r2SCAN+rVV10 gives monolayer PbI₂ stacked on monolayer MoO₃ (remark: unreliable, as it has next to no gap) an interlayer binding energy of 6.94 meV Å⁻² and an interlayer distance d of 3.18 Å.
r²SCAN predicts that Nb₄Zr₂C₃Sb₃ (#15) has a Zr 4d PDOS at E_F (states/eV/Zr atom) of 0.35, a Nb 4d PDOS at E_F (states/eV/Nb atom) of 0.53, a C 2p PDOS at E_F (states/eV/C atom) of 0.089, a Sb 5s PDOS at E_F (states/eV/Sb atom) of 0.018 and a Sb 5p PDOS at E_F (states/eV/Sb atom) of 0.25.
r²SCAN gives intermetallic WFeRh₂ (#139) a J_s of 0.60 T and a spin polarization at E_F of -27 %.
r²SCAN gives intermetallic Ba₂AuGa₃Sn₄ (#115) an intensity reflection coefficient at 450 nm of 58 %, an intensity reflection coefficient at 550 nm of 58 %, an intensity reflection coefficient at 633 nm of 60 % and an intensity reflection coefficient at 650 nm of 60 %.
HSE06 predicts that a Li_{Zn}-Va_{O} pair in InGaZnO₄ (indium gallium zinc oxide) (#10) (chemically ordered alloy) has an E_b for Li_{Zn}⁻¹ + Va_{O}⁺² ⇌ (Li_{Zn}–Va_{O})⁺¹ (energy cost of separating the pair) of 0.80 eV and an E_b for Li_{Zn}⁻¹ + Va_{O}⁰ ⇌ (Li_{Zn}–Va_{O})⁻¹ (energy cost of separating the pair) of 0.12 eV.
r²SCAN gives CsLiZnS₂ (cesium lithium zinc sulfide) (#119) a C11 of 77.1 GPa, a C12 of 11.3 GPa, a C13 of 19.0 GPa, a C33 of 51.3 GPa, a C44 of 19.2 GPa and a C66 of 25.2 GPa.
r2SCAN+U gives Al₃Fe₂Y₃O₁₂ garnet (at a temperature of 600 K) a κ_lat of 3.7 W/(m K), a k_L (no isotope scattering) of 4.0 W/(m K), a polycrystalline lattice thermal conductivity (100 nm grain size) of 2.9 W/(m K), a phonon thermal diffusivity of 1.1 mm²/s, a constant-volume heat capacity of 3.33 MJ/(m³ K) and a heat-capacity-weighted anharmonic phonon linewidth as a percentage of frequency of 3.5.
r2SCAN + spin-orbit coupling gives electrons in CuNbO₃ (copper niobium oxide) (#12) (remark: The undoped crystal's own electrons and holes change the coefficient by 10 μV/K or more up to 10¹⁸ per cm³ at 900 K, and the second set's often at heavier doping and lower temperature too. Those values hang on the gap, and on giving electrons and holes the same relaxation time. r2SCAN usually makes a gap too narrow. HSE06 gives these bands a gap of 2.19 eV) a thermopower at 300 K for a doping level of 1e+18 cm⁻³ of -734 μV K⁻¹, a thermopower at 300 K for a doping level of 1e+19 cm⁻³ of -535 μV K⁻¹, a thermopower at 300 K for a doping level of 1e+20 cm⁻³ of -337 μV K⁻¹ and a thermopower at 300 K for a doping level of 1e+21 cm⁻³ of -136 μV K⁻¹.
r²SCAN predicts that intermetallic PrAuSn (#194) has a principal component of the electric field gradient at the tin site of -5.70 ×10²¹ V/m² and a Sn quadrupolar asymmetry parameter η_Q of 0.00.
r²SCAN predicts that Ta3NbW (C2/m) has a volumetric mass density of 15.55 g/cm^3, a ΔE vs. competing phases of 16 meV atom⁻¹, a cohesive energy of 7.69 eV per atom and a total DOS at the Fermi energy of 1.07 per eV per atom.
r²SCAN gives intermetallic YAu₄GaAl₂ (#166) a Drude plasma frequency of 5.54 eV, a Fermi velocity v_F (rms) of 8.72 ×10⁵ m/s, an interconnect figure of merit ρλ of 14.7 ×10⁻¹⁶ Ω m², a smallest intraband plasma frequency of 2.97 eV, a largest principal value of ω_p of 6.45 eV and a product of bulk resistivity and mean free path (ρ_0λ) along the optimal axis of 11.2 ×10⁻¹⁶ Ω m².
r²SCAN predicts that Sr2Rh2ZnGa (Ibam) has a calculated band gap of 0.00 eV.